Computed values

Crystal & Symmetry & Functional & Remark & Result \\
\hline
tetragonal GdTe$_2$ & P4/nmm & DFT-PBEsol & - & unit-cell volume (Z = 2) 170.3 Å³ \\
monoclinic InGaO3 & C2/m & DFT-PBEsol & - & cell volume V (20 atoms) 247.7 Å³; volume per atom 12.38 Å³ \\
rhombohedral ZnHg$_3$CdSe$_5$ & R3m & Stillinger-Weber (force field) & - & cell volume (hexagonal axes) 805.4 Å³; number of atoms in the cell 30 \\
rhombohedral Ga$_2$Al$_2$ScN$_5$ & R3m & DFT-PBEsol & - & conventional cell volume (hexagonal axes) 346.7 Å³; number of formula units Z 3 \\
tetragonal SnHf$_2$ & I4/mcm & r2SCAN+SOC & - & unit cell volume (Z = 4) 264.3 Å³ \\
RhCoCdAl & F-43m & DFT-r2SCAN & doubtful: the cells may be in different spin or electronic states, so their differences needn't come from the stated change & unit cell volume 224.7 Å³; number of formula units Z 4 \\
monoclinic In$_3$N$_2$As & Cm & DFT-r2SCAN & - & cell volume V 228.8 Å³; number of atoms in the cell 12 \\
hexagonal Bi$_3$TeO$_9$B & P6$_3$ & optB86b-vdW & - & volume of the unit cell (28 atoms) 392.8 Å³ \\
KLaHf2Se6 & P4/mmm & PET-OMat-S (machine-learned potential) & - & unit cell volume 281.6 Å³; number of atoms in the cell 10 \\
orthorhombic ZnTa$_2$Si & Pmmm & DFT-PBE & - & unit cell volume 63.43 Å³; number of formula units Z 1; volume per atom 15.86 Å³ \\
tetragonal Sn$_2$Ni$_5$Pt & I4/mmm & DFT (LDA) & - & cell volume V 205.1 Å³; number of atoms in the cell 16 \\
monoclinic Pt$_2$Hf$_2$S$_7$Se & Cm & DFT-r2SCAN & - & volume of the unit cell 516.6 Å³; number of formula units Z 2; volume per atom 21.52 Å³ \\
orthorhombic GaInSc$_4$ & Amm2 & DFT-HSE06 & - & unit-cell volume (12 atoms) 262.5 Å³ \\
tetragonal Nb$_2$MgO$_6$ & P4$_2$/mnm & DFT-r2SCAN & - & volume of the conventional unit cell 205.0 Å³; number of atoms in the cell 18 \\
fluorite-type FeSi$_2$ & - & DFT-PBE & - & cell volume V 156.4 Å³; number of atoms in the cell 12 \\
SbB2O4F & Pmn21 & r2SCANh & - & conventional cell volume 210.6 Å³; number of formula units Z 2 \\
tetragonal Cu$_2$BaO$_2$ & I4$_1$/amd & TM & - & unit-cell volume 321.9 Å³; number of atoms in the cell 20; volume per atom 16.10 Å³ \\
rhombohedral ScAgSe$_2$ & R-3m & DFT-HSE06 & - & unit cell volume (hexagonal axes) 320.3 Å³; number of formula units Z 3 \\
orthorhombic AlIn$_7$Sb$_8$ & Pmm2 & DFT-PBEsol & - & cell volume V 419.5 Å³; number of formula units Z 1 \\
triclinic CdIBr$_2$ & P-1 & r2SCAN+rVV10 & - & volume of the unit cell 276.4 Å³; number of formula units Z 2; volume per atom 34.55 Å³ \\
Al3AsSb2 & Pmm2 & DFT-PBEsol & - & cell volume V (Z = 2) 323.2 Å³ \\
tetragonal SnSc$_2$La$_2$Si & I4mm & DFT-PBEsol & - & cell volume V 315.7 Å³; number of formula units Z 2; volume per atom 26.31 Å³ \\
trigonal Te & P3$_2$21 & r2SCAN+D3(BJ) & - & unit cell volume 101.4 Å³; number of atoms in the cell 3 \\
CrSiO3(OH) & Pm & DFT-r2SCAN & - & volume of the conventional unit cell 54.53 Å³; number of formula units Z 1 \\